DFT results

TlBaMoF6 [P-31c] by r2SCAN+U shifted to the HSE06 gap → lowest photon energy with direct absorption coefficient α_dir ≥ 1 μm⁻¹ 3.21 eV, theoretical onset–gap separation (E_onset − E_gap) 0.40 eV, lowest photon energy with direct absorption coefficient α_dir ≥ 10 μm⁻¹ 4.66 eV, α_dir(589 nm) 0.00 per μm, ideal PCE at 0.5 μm absorber thickness (direct transitions only) 2.1 %